r²SCAN shifted to the HSE06 gap predicts that SrGaOsO6 [P312] has a refractive index in the long-wavelength limit of 2.46, an ε_inf of 6.06, a real refractive index (589 nm) of 2.14, a long-wavelength birefringence of 0.305, a birefringence (λ = 589 nm) of 0.481 and a photon energy hν at the 1 per micron onset of direct absorption of 1.49 eV.
r²SCAN shifted to the HSE06 gap predicts that Mg7SCl12 [R-3] has a refractive index in the long-wavelength limit of 1.75, an ε_inf of 3.07, a real refractive index (589 nm) of 1.78, a long-wavelength birefringence of 0.003, a birefringence (λ = 589 nm) of 0.003 and an Abbe number V_d of 45.
r²SCAN+U+rVV10 shifted to the HSE06 gap predicts that monoclinic KFe2PdCl8 [C2/m] has a refractive index in the long-wavelength limit of 2.06, an ε_inf of 4.26, a long-wavelength birefringence of 0.378, a birefringence (λ = 589 nm) of 2.051, a photon energy hν at the 1 per micron onset of direct absorption of 1.70 eV and a calculated optical absorption onset relative to E_g of 0.04 eV.
r²SCAN+rVV10 shifted to the HSE06 gap gives rhombohedral Cs3Tb2Br9 [R-3c] a refractive index in the long-wavelength limit of 1.81, an ε_inf of 3.28, a real refractive index (589 nm) of 1.85, a long-wavelength birefringence of 0.022, a birefringence (λ = 589 nm) of 0.025 and an Abbe number V_d of 31.
r²SCAN shifted to the HSE06 gap predicts that rhombohedral CmBN2 [R-3c] has a refractive index in the long-wavelength limit of 2.50, an ε_inf of 6.26, a real refractive index (589 nm) of 2.62, a long-wavelength birefringence of 0.071, a birefringence (λ = 589 nm) of 0.075 and an Abbe number V_d of 16.
r²SCAN+rVV10 shifted to the HSE06 gap gives triclinic C16H12CdN10S2 [P-1] a refractive index in the long-wavelength limit of 1.81, an ε_inf of 3.28, a real refractive index (589 nm) of 1.86, a long-wavelength birefringence of 0.368, a birefringence (λ = 589 nm) of 0.406 and an Abbe number V_d of 25.
r²SCAN shifted to the HSE06 gap predicts that monoclinic CuZn2IrO6 [P2_1/c] has a refractive index in the long-wavelength limit of 3.52, an ε_inf of 12.4, a real refractive index (589 nm) of 3.14, a long-wavelength birefringence of 0.794, a birefringence (λ = 589 nm) of 0.365 and a photon energy hν at the 1 per micron onset of direct absorption of 1.29 eV.
r²SCAN shifted to the HSE06 gap predicts that rhombohedral AgAlO2 [R3m] has a refractive index in the long-wavelength limit of 2.15, an ε_inf of 4.62, a real refractive index (589 nm) of 2.23, a long-wavelength birefringence of 0.103, a birefringence (λ = 589 nm) of 0.139 and an Abbe number V_d of 17.
r²SCAN shifted to the HSE06 gap + SOC gives half-Heusler YNiBi a refractive index in the long-wavelength limit of 4.24, an ε_inf of 17.9, a real refractive index (589 nm) of 4.62, a photon energy hν at the 1 per micron onset of direct absorption of 1.07 eV, a calculated optical absorption onset relative to E_g of 0.85 eV and a photon energy hν at the 10 per micron onset of direct absorption of 1.32 eV.
r²SCAN+rVV10 shifted to the HSE06 gap gives triclinic C11H23FeN2SSi2 [P-1] a refractive index in the long-wavelength limit of 1.74, an ε_inf of 3.03, a real refractive index (589 nm) of 1.79, a long-wavelength birefringence of 0.133, a birefringence (λ = 589 nm) of 0.156 and an Abbe number V_d of 17.
r²SCAN+rVV10 shifted to the HSE06 gap gives monoclinic ZrTeSe4 [C2/m] a refractive index in the long-wavelength limit of 3.95, an ε_inf of 15.6, a real refractive index (589 nm) of 4.55, a long-wavelength birefringence of 1.100, a birefringence (λ = 589 nm) of 1.463 and a photon energy hν at the 1 per micron onset of direct absorption of 1.24 eV.
r²SCAN shifted to the HSE06 gap gives cubic Gd3In5O12 [Ia-3d] a refractive index in the long-wavelength limit of 2.00, an ε_inf of 3.98, a real refractive index (589 nm) of 2.05, an Abbe number V_d of 26, a photon energy hν at the 1 per micron onset of direct absorption of 3.71 eV and a calculated optical absorption onset relative to E_g of 0.32 eV.